When Cu2ZnIrO6 (space group R3, no. 146) is calculated with r2SCAN, the Ir magnetic moment is 0.57 μ_B.
When Li on Zn's site in ZnGaON (space group Pca21) (in equilibrium with the phases into which the crystal would decompose) is calculated with r²SCAN with HSE06 band edges (remark: further charges may be stable), the formation energy at the VBM for charge state 0 is 2.28 eV and the formation energy at the VBM for charge state -1 is 3.18 eV.